First-principles data

r2SCAN+U gives the (110) surface of Sr₄FeSbO₈ in Cmmm (top layer half a plane of Fe, then Sr) an empty surface states below conduction bottom of 1.36 eV and a tensile surface stress averaged over directions of -0.2 N/m.
r2SCAN+U predicts that the (110) surface of inverse spinel NiAl₂O₄ in P4₁22 (top layer half a plane of Al, then Ni₂Al₂O₆) has an empty surface states below conduction bottom of 1.18 eV and a tensile surface stress averaged over directions of 3.5 N/m.
r2SCAN+U predicts that the (0001) surface of Na14Mn2O9 in P-3 (ending in 3 Na over 3 O) has an empty surface states below conduction bottom of 0.18 eV and a tensile surface stress averaged over directions of 1.3 N/m.
r2SCAN+U predicts that the (010) surface of Cs2Cr(SO4)2·6H2O in P21/c (ending in O over H) has an empty surface states below conduction bottom of 0.14 eV and a tensile surface stress averaged over directions of 0.4 N/m.
r2SCAN predicts that the (010) surface of ZnPdPt₂O₆ in Cmmm (top layer half a plane of ZnPd, then 2 O) has an empty surface states below conduction bottom of 0.85 eV and a tensile surface stress averaged over directions of -1.0 N/m.
r2SCAN+rVV10 predicts that the (100) surface of CsAl(NH₂)₄ in P4/n (top layer H, then NH) has an empty surface states below conduction bottom of 0.42 eV and a tensile surface stress averaged over directions of 0.2 N/m.
r2SCAN gives the (011̄) surface of CuWO₄ in P1̄ (top layer O, then Cu) an empty surface states below conduction bottom of 0.75 eV and a tensile surface stress averaged over directions of 0.7 N/m.
r2SCAN+U gives the (0001) surface of MnSn(BO3)2 in R-3 (ending in half a plane of Mn over BO3) an empty surface states below conduction bottom of 0.59 eV and a tensile surface stress averaged over directions of -2.6 N/m.
r2SCAN predicts that the (112) surface of Ba3Zr2O7 in I4/mmm (ending in Ba (out of BaO) over O (out of BaO) and 2 O) has an empty surface states below conduction bottom of 0.29 eV and a tensile surface stress averaged over directions of 1.0 N/m.
r2SCAN+U gives the (101) surface of MgFeCrO4 in Imma (ending in half a plane of Fe over Mg) an empty surface states below conduction bottom of 0.98 eV and a tensile surface stress averaged over directions of -1.1 N/m.
r2SCAN gives the (001) surface of SrCaSi in Pnma (top layer Sr, then Si) an empty surface states below conduction bottom of 0.21 eV and a tensile surface stress averaged over directions of 0.1 N/m.
r2SCAN+U predicts that the (100) surface of CoAl₂O₄ in Fd3̄m (top layer half a plane of Co, then 2 O) has an empty surface states below conduction bottom of 1.49 eV and a tensile surface stress averaged over directions of 2.1 N/m.